With GGA-PBEsol, we obtain for Na2Li2InVO6 (space group Cm) a conventional cell volume of 344.7 Å³, a number of formula units Z of 2 and a volume per atom of 14.36 Å³.
With r²SCAN, we obtain for ZrTaNb2 (space group #123) a unit cell volume of 76.96 Å³ and a number of formula units Z of 1.